Computed values

formula & space group & functional & result \\
\hline
Cu5Si2 & #63 & r²SCAN & Bader volume averaged over Cu sites 11.7 Å^3; Bader volume averaged over Si sites 14.4 Å^3 \\
CaCu4Ga & #187 & r²SCAN & Bader volume averaged over Ca sites 13.4 Å^3; Bader volume averaged over Cu sites 15.5 Å^3; Bader volume averaged over Ga sites 16.4 Å^3 \\
LaRhAu & #51 & r²SCAN & Bader volume averaged over La sites 21.7 Å^3; Bader volume averaged over Rh sites 21.6 Å^3; Bader volume averaged over Au sites 27.3 Å^3 \\
C16H14CuI2N2O5 & #2 & r2SCAN+rVV10 & Bader volume averaged over N sites 12.7 Å^3; Bader volume averaged over H sites 5.5 Å^3; Bader volume averaged over Cu sites 10.4 Å^3; Bader volume averaged over C sites 9.3 Å^3; Bader volume averaged over O sites 16.7 Å^3; Bader volume averaged over I sites 46.1 Å^3 \\
LaRhGeN & #129 & r²SCAN & Bader volume averaged over La sites 20.8 Å^3; Bader volume averaged over Rh sites 18.5 Å^3; Bader volume averaged over Ge sites 13.6 Å^3; Bader volume averaged over N sites 16.4 Å^3 \\
Rb3CeSc2Se6 & #12 & r2SCAN+rVV10 & Bader volume averaged over Rb sites 27.9 Å^3; Bader volume averaged over Ce sites 21.1 Å^3; Bader volume averaged over Sc sites 11.2 Å^3; Bader volume averaged over Se sites 36.9 Å^3 \\
vanadium(IV) selenide (VSe2) & #194 & r2SCAN+rVV10 & Bader volume averaged over V sites 9.8 Å^3; Bader volume averaged over Se sites 25.9 Å^3 \\
Zr3NbSe8 & #166 & r2SCAN+rVV10 & Bader volume averaged over Zr sites 13.2 Å^3; Bader volume averaged over Nb sites 13.7 Å^3; Bader volume averaged over Se sites 31.3 Å^3 \\
Y2RhSe & #63 & r²SCAN & Bader volume averaged over Y sites 15.8 Å^3; Bader volume averaged over Rh sites 28.9 Å^3; Bader volume averaged over Se sites 31.3 Å^3 \\
In5Te3 & #63 & r2SCAN+rVV10 & Bader volume averaged over In sites 25.0 Å^3; Bader volume averaged over Te sites 37.3 Å^3 \\
AgPaI6 & #12 & r2SCAN+rVV10 & Bader volume averaged over Ag sites 20.9 Å^3; Bader volume averaged over Pa sites 20.8 Å^3; Bader volume averaged over I sites 46.0 Å^3 \\
Nb3Mo2Au & #123 & r²SCAN & Bader volume averaged over Nb sites 14.9 Å^3; Bader volume averaged over Mo sites 18.1 Å^3; Bader volume averaged over Au sites 21.6 Å^3 \\